Calculations on a dilute Ge solute in Co (P4132) with DFT (r2SCAN) yield an E_sol(Ge_Co) of 0.21 eV, a solution energy of Ge on the Co site at saturation of 0.42 eV and a relaxation volume of Ge on the Co site of 3.6 Å^3.